Calculated properties

With PET-MAD-S 1.6 (machine-learned potential), we obtain for TiVN2 in Pmm2 a unit-cell volume of 36.41 Å³, a number of atoms in the cell of 4 and a volume per atom of 9.104 Å³.